compound  space group  method  result
MgZnO2  P3m1  DFT (LDA)  cell volume (4 atoms) 46.53 Å³; volume per atom 11.63 Å³
La6Pt3Te  P21/m  DFT (r2SCAN)  cell volume 640.2 Å³; number of atoms in the cell 20
Ca2ZnAuN  P4/mmm  DFT (r2SCAN)  cell volume 94.44 Å³; number of atoms in the cell 5
tetragonal calcium palladium hydride Ca<sub>2</sub>PdH<sub>4</sub>  #139  DFT (PBEsol)  cell volume (Z = 2) 166.9 Å³
orthorhombic CsNSe  #38  DFT (LDA)  cell volume 153.0 Å³; number of formula units Z 2; volume per atom 25.50 Å³
Ni5Pd3  I4/mmm  EAM (force field)  cell volume 201.9 Å³; number of formula units Z 2
monoclinic In<sub>2</sub>Ga<sub>2</sub>S<sub>3</sub>Se  #8  SevenNet-0+D3(BJ) (machine-learned potential)  cell volume 395.8 Å³; number of formula units Z 2; volume per atom 24.74 Å³
rhombohedral ScZr<sub>3</sub>C<sub>3</sub>N  #160  DFT (r2SCAN)  cell volume (hexagonal axes) 305.5 Å³; number of atoms in the cell 24